Calculated properties

formula, space group, system, method, remark, result
Nb6InSn, Amm2, -, r2SCAN meta-GGA, -, states at the Fermi level per eV per atom of its element (Nb 4d) 0.81; states at the Fermi level per eV per atom of its element (In 5s) 0.018; states at the Fermi level per eV per atom of its element (In 5p) 0.33; states at the Fermi level per eV per atom of its element (Sn 5s) 0.016; states at the Fermi level per eV per atom of its element (Sn 5p) 0.19
Y3Pt4Al7, #12, -, r2SCAN meta-GGA, -, mean Bader basin volume (Y) 15.0 Å³; mean Bader basin volume (Pt) 34.6 Å³; mean Bader basin volume (Al) 10.2 Å³
VGe2I6, C2/m, -, r²SCAN+rVV10, without LO-TO splitting, highest zone-center phonon frequency 200 cm-1
Zr3Cu3O, Fd-3m, -, PBEsol+DMFT at 600 K with a fixed double counting, -, "magnetic ions' share of the states at the poorer edge of the gap by DMFT, taken as 0 if there is no gap or a wide band sets it 0.00 %"
Mg3NCl2I, #6, -, DFT-LDA, doubtful, hole mass (harmonic mean over directions) 0.634 m_e
Tl3V2Cl7, #65, -, HSE06 hybrid DFT, -, calculated band gap 2.9 eV
CaAgSn, #187, -, r2SCAN meta-GGA, -, reflectance (450 nm) 58 %; reflectance (550 nm) 58 %; reflectance (633 nm) 56 %; reflectance (650 nm) 54 %
TbFe4Si2, #58, spin-paired calculation, r2SCAN meta-GGA, -, formation energy -0.1 eV/atom
Mn2RhSe4, Cm, at 300 K, r2SCAN meta-GGA, -, median free path (heat carriers) 11 nm; median speed (heat carriers) 1.9 km/s; median lifetime (heat carriers) 5.7 ps
Cu2NpBr6, #14, -, r²SCAN+rVV10, -, net magnetic moment 0.0 μB/atom
wurtzite SiC, -, "Si vacancy defect (Vac_Si), at the allowed chemical potentials that minimize its formation energy", r²SCAN with HSE06 band edges, -, formation energy with Fermi level at valence band top (charge +2) 3.48 eV; formation energy with Fermi level at valence band top (charge +1) 4.80 eV; formation energy with Fermi level at valence band top (charge 0) 7.03 eV; formation energy with Fermi level at valence band top (charge -1) 8.25 eV; formation energy with Fermi level at valence band top (charge -2) 10.71 eV; formation energy with Fermi level at valence band top (charge -3) 13.47 eV
Cu2Fe3Nb(PO4)6, #1, -, r²SCAN+U, -, nearest neighbours (P–O) 1.50 Å; nearest neighbours (Nb–O) 1.90 Å; nearest neighbours (Fe–O) 1.91 Å; nearest neighbours (Cu–O) 1.99 Å
SrCaCdS3, #15, -, HSE06 hybrid DFT, -, calculated smallest direct gap 3.310 eV
orthorhombic perovskite CaVO3, -, -, PBEsol+U, -, electronic permittivity 9.07; ionic permittivity 43.5; refractive index 3.01; birefringence 0.377; reflectance below the gap 0.251; electronic polarisability 9.26 Å³ per formula unit
CuGeAs2, #122, -, r2SCAN meta-GGA, -, "electrons per atom (filled shells, Cu 3d) 9.6; band centre from the Fermi level (filled shells, Cu 3d) -3.01 eV; electrons per atom (filled shells, Ge 4s) 1.4; band centre from the Fermi level (filled shells, Ge 4s) -9.21 eV; electrons per atom (filled shells, Ge 4p) 2.4; electrons per atom (filled shells, As 4s) 1.7"
CdZn4S5, #82, temperature: 300, r2SCAN meta-GGA, -, lattice thermal conductivity along c at 300 K by the Boltzmann equation in r2SCAN 13.41 W/(m K)